First-principles data

With GGA-PBEsol, we obtain for Cr2Fe (Fmmm) a conventional cell volume (12 atoms) of 131.9 Å³.